Simulation summary

hcp Fe [P63/mmc], +1.5% shear strain between [0001] and [1-100] by PET-OMat-S (machine-learned potential) (remark: without LO-TO splitting) -> highest Γ-point phonon frequency 297 cm^-1
monoclinic BaMgO7P2 [P21/c] by r2SCAN meta-GGA (remark: without LO-TO splitting) -> highest Γ-point phonon frequency 1209 cm^-1
2H-YCuO2 [P63/mmc] by r2SCAN meta-GGA (remark: without LO-TO splitting) -> highest Γ-point phonon frequency 733 cm^-1
rhombohedral Mg2O6SbV [R3] by r2SCAN meta-GGA (remark: without LO-TO splitting) -> highest Γ-point phonon frequency 689 cm^-1